First-principles data

manganese iron silicide MnFe14Si (space group No. 65) by SOGGA -> magnetic moment per formula unit 29.37 μB
NbMn2S6 (space group C2/m) by r2SCAN+rVV10 -> magnetic moment per formula unit 5.20 μB
Mn-Pt-Sn compound Mn2PtSn (space group No. 216) by SCAN (remark: not the ground state) -> magnetic moment per formula unit 8.38 μB
Fe-Co-Ga compound Fe4CoGa5 (space group No. 123) by PBEsol (remark: another spin order may be lower) -> magnetic moment per formula unit 2.54 μB
chromium disulfide (space group No. 164) by r²SCAN -> magnetic moment per formula unit 2.13 μB
Gd-Pt compound GdPt2 (space group No. 62) by r²SCAN (remark: the magnetic order is undecided) -> magnetic moment per formula unit 7.18 μB
calcium zinc bromide Ca2Zn2Br (space group No. 166) by r2SCAN+rVV10 -> magnetic moment per formula unit 0.00 μB
cesium zirconium nitride CsZr4N5 (space group No. 166) by PBEsol -> magnetic moment per formula unit 0.00 μB
Tb-Zn-Ga compound TbZn2Ga (space group No. 225) by PBEsol (remark: another spin order may be lower) -> magnetic moment per formula unit 5.68 μB
scandium platinum tin telluride Sc2Pt2SnTe (space group No. 115) by r2SCAN+rVV10 -> magnetic moment per formula unit 0.00 μB
mercury nickel fluoride HgNiF2 (space group No. 43) by r2SCAN+U -> magnetic moment per formula unit 0.00 μB
calcium iron oxide Ca2FeO3 (space group No. 164) by TASK -> magnetic moment per formula unit 4.00 μB
Sc2PBr2 (space group No. 164) by r2SCAN+rVV10 -> magnetic moment per formula unit 0.00 μB
NdOs2Al2B (space group P4/mmm) by HSE06 (remark: another spin order may be lower) -> magnetic moment per formula unit 3.51 μB
Ti-W-Al compound Ti3WAl (space group No. 12) by r²SCAN -> magnetic moment per formula unit 1.03 μB
V-Mn compound VMn (space group No. 221) by r²SCAN -> magnetic moment per formula unit 0.21 μB
Fe-Sn compound Fe3Sn (space group No. 194) by PBEsol+SOC -> magnetic moment per formula unit 6.6 μB
L12 YPt3 (space group Pm-3m) by r²SCAN -> magnetic moment per formula unit 0.00 μB
Ra2CaH2O2 (space group I4/mmm) by HSE06 -> magnetic moment per formula unit 0.00 μB
Zn2HfTiN4 (space group Pm) by HSE06+D3 -> magnetic moment per formula unit 0.00 μB
cobalt tantalum silicide CoTaSi2 (space group No. 62) by PBE -> magnetic moment per formula unit 0.00 μB
lithium copper cobalt oxide Li2CuCoO4 (space group No. 10) by r2SCAN+U -> magnetic moment per formula unit 0.00 μB
copper iron selenide CuFe2Se3 (space group No. 62) by r²SCAN -> magnetic moment per formula unit 0.00 μB
radium copper titanium sulfide RaCu2TiS4 (space group No. 17) by r2SCAN+rVV10 -> magnetic moment per formula unit 0.00 μB